Cu₃Ni [R3̄m, no. 166]
functional: DFT (LDA)
unit cell volume (hexagonal axes, 12 atoms): 127.0 Å³

SnPd₂La [R3̄m, no. 166]
functional: PET-OMat-S (machine-learned potential)
unit cell volume (hexagonal axes): 273.5 Å³
number of atoms in the cell: 12
volume per atom: 22.79 Å³